DFT results

We ran r²SCAN+rVV10 on Pnna GeAsSe(001) deposited on I222 Ag₂BaSnS₄(001) and found that its work of separation is 0.263 J/m², its shortest distance across is 2.96 Å and its interface dipole is -0.237 eV. We ran r²SCAN+rVV10 on P2₁ Te₂O₅(100) deposited on P6₃/mmc BN(0001) and found that its work of separation is 0.20 J/m², its shortest distance across is 2.51 Å and its interface dipole is 0.55 eV. When Fm-3m Al(111) deposited on Pm-3m RuAl(111) is calculated with r²SCAN+rVV10, the work of separation is 5.21 J/m², the shortest distance across is 2.39 Å and the contact potential is -0.41 eV. When Fm-3m Ca(110) deposited on F-43m ZnSe(110) is calculated with r²SCAN+rVV10 (remark: this method failed a lab check: work of separation), the work of separation is 1.72 J/m². When I4₁/amd Mg₂NF(101) deposited on I-42d MgGeP₂(110) is calculated with r²SCAN+rVV10, the work of separation is 1.23 J/m², the shortest distance across is 1.85 Å and the interface dipole is -2.77 eV. We ran r²SCAN+rVV10 on Cmcm Pd3Te2(010) on Pnma Sb2S3(101) (remark: this method failed a lab check: work of separation) and found that its work of separation is 0.72 J/m². We ran r²SCAN+rVV10 on C2 BaTi₂O₅(10-1) deposited on P-4m2 AlGaAs₂(100) [zincblende (110)] and found that its work of separation is 1.33 J/m², its shortest distance across is 1.81 Å and its interface dipole is -0.91 eV. When P-3m1 PtSe₂(0001) deposited on Fd-3m ScNi₂(111) is calculated with r²SCAN+rVV10, the work of separation is 3.29 J/m², the shortest distance across is 2.23 Å and the contact potential is 1.16 eV. We ran r²SCAN+rVV10 on R-3m Bi2Se3(0001) on Ibam Ba2ZnSb2(110) and found that its work of separation is 0.436 J/m², its shortest distance across is 3.18 Å and its interface dipole is 1.77 eV. When P-6m2 WC(10-11) deposited on P-3m1 Sb₂Te(0001) is calculated with r²SCAN+rVV10, the work of separation is 1.54 J/m², the shortest distance across is 2.71 Å and the contact potential is -0.0670 eV. We ran r²SCAN+rVV10 on P4₂/mnm GeO₂(101) deposited on R-3 MgTiO₃(0001) and found that its work of separation is 0.877 J/m², its shortest distance across is 2.05 Å and its interface dipole is -0.163 eV. We ran r²SCAN+rVV10 on Pnma SrTa₂O₆(101) deposited on P6₃mc ZnS(10-10) [4H polytype] and found that its work of separation is 0.872 J/m², its shortest distance across is 1.95 Å and its interface dipole is -2.05 eV. When Fm-3m CoSi₂(111) deposited on R-3m MgAl₂Se₄(0001) is calculated with r²SCAN+rVV10 (remark: this method failed a lab check: work of separation), the work of separation is 0.263 J/m². We ran r²SCAN+rVV10 on I-4 Zr₃Te(100) deposited on Fm-3m NaCl(100), coincidence cell 2 (remark: this method failed a lab check: work of separation) and found that its work of separation is 0.648 J/m². When P2₁/c SrNb₂O₆(010) deposited on F-43m InAs(110) is calculated with r²SCAN+rVV10, the work of separation is 0.402 J/m², the shortest distance across is 2.23 Å and the interface dipole is -0.399 eV. We ran r²SCAN+rVV10 on I4₁/amd YSi₂(001) deposited on Fd-3m LaPt₂(100) and found that its work of separation is 3.35 J/m², its shortest distance across is 2.37 Å and its contact potential is 0.54 eV.